Computed values

## MgMnB (P6₂22)
GGA-PBE results
remark: another spin order may be lower
net magnetic moment: 1.96 μB/formula unit

## K₂Ti₂O₅ (C2/m)
r²SCAN results
net magnetic moment: 0.00 μB per formula unit

## TiMnIr₆ (P6̄m2)
WC results
remark: another spin order may be lower
net magnetic moment: 1.23 μB/formula unit

## YNbN₂ (P6₃/mmc)
r2SCANh results
magnetic moment: 0.00 μB per formula unit

## RbKMnF6 (F-43m)
r2SCAN+rVV10 results
magnetic moment per formula unit: 3.00 μB

## BaGeO₃ (Pnma)
r²SCAN results
net magnetic moment: 0.00 μB per formula unit

## CaMnSiCO6 (R3)
DD-RSH-CAM results
remark: another spin order may be lower
total spin moment: 5.0 μB per formula unit

## Mg₃GeS₄ (Cmmm)
r2SCAN+rVV10 results
net moment per formula unit: 0.00 μB

## Ti3InO6 (R3)
HSE results
remark: another spin order may be lower
magnetic moment: 3.0 μB/formula unit

## La₅Y₃O₁₂ (P1)
HSE results
total spin moment: 0.00 μB/formula unit

## YbRhIn4 (Pmma)
r²SCAN results
total magnetization: 0.00 μB per formula unit

## Ti₃In (Fm3̄m)
HSE results
magnetic moment: 2.33 μB/formula unit

## RbNbTeO6 (P312)
r2SCAN+rVV10 results
net magnetisation per formula unit: 0.00 Bohr magnetons

## CuOs₂O₆ (Immm)
r2SCAN+U results
magnetic moment per formula unit: 0.00 μB

## LaCoNiP2 (I-4m2)
GGA-PBEsol results
magnetic moment: 1.10 μB/formula unit

## CoAlCu₂ (P4mm)
vdW-DF-C09 results
total spin moment: 0.16 μB per formula unit

## Mg₂SnGeP₄ (I4̄)
r²SCAN results
total spin moment: 0.00 μB/formula unit

## Rh₃Ga (Fm3̄m)
DFT-LDA results
magnetic moment: 0.00 μB/formula unit

## Ba5Nb2O10 (Cmc21)
r2SCANh results
magnetic moment: 0.00 μB/formula unit

## BaMnSO (P2₁/m)
r²SCAN results
magnetic moment: 0.00 μB/formula unit

## Na5Ce3Te8 (R-3m)
r2SCAN+rVV10 results
magnetic moment per formula unit: 0.00 μB

## MnNpBr5 (C2/c)
r2SCAN+U+rVV10 results
magnetic moment: 9.00 μB per formula unit

## LiSbCr₂O₆ (Cmm2)
r²SCAN results
remark: another spin order may be lower
net moment per formula unit: 4.0 μB

## Sn2OF2 (Amm2)
r2SCAN+rVV10 results
total spin moment: 0.00 μB per formula unit